Simulation summary

r2SCAN gives the MnGaSi (1 1 0) surface (#129) a vacuum work function of 4.1 eV.
r2SCAN predicts that the TiW4B6 (1 1 0) surface (#65) (terminated by half a layer of B over W, B and W) has a vacuum work function of 4.6 eV.
PBEsol predicts that a (100) film of Fe3Ir8 (about 8 Å thick ({510} on the underlying cubic axes), with Co for the outermost Ir) has a vacuum work function of 5.0 eV.
r2SCAN gives the SrCaSnN (0 0 1) surface (#63) (terminated by SrCaSnN over SrCaSnN) a vacuum work function of 3.2 eV.
r2SCAN+rVV10 gives the Cu2MgSnTe4 (0 0 1) surface (#111) (terminated by half a layer of Cu over 2 Te) a vacuum work function of 4.9 eV.
r2SCAN gives the Mg2Rh3Te (0001) surface (#164) (terminated by Rh over Te) a vacuum work function of 4.2 eV.
r2SCAN+rVV10 gives the Zr2TiTe6 (4 0 -1) surface (#12) (terminated by Te over Te, Ti, Te and Zr) a vacuum work function of 5.2 eV.
HSE06 gives the Ca3Cu2Al7 (1 0 0) surface (#12) (13.5 Å thin film) a vacuum work function of 3.6 eV.